Computed values

Mn5Si3-type Y5Si3, (10-11) face, terminated by 2 Y, with Si beneath and, on the other side, Si-terminated, with Y beneath by DFT-r2SCAN => mean surface energy γ 1.38 J/m^2, mean tensile surface stress τ (in-plane average) 0.8 N/m
Al8 Gd1 Mn4 in I4/mmm, (100) face, GdAl4-terminated, with Al beneath and, on the other side, Al-terminated, with Al and 4 Mn beneath by DFT-r2SCAN => mean surface energy γ 1.46 J/m^2, mean tensile surface stress τ (in-plane average) 0.6 N/m
CsNO3 in P31, (10-10) surface, ending in O over O and O and, on the other side, ending in O over O, O and 2 N by DFT-r2SCAN => mean surface energy γ 0.17 J/m^2, position of filled surface states above the valence band edge 0.40 eV, mean tensile surface stress τ (in-plane average) 0.1 N/m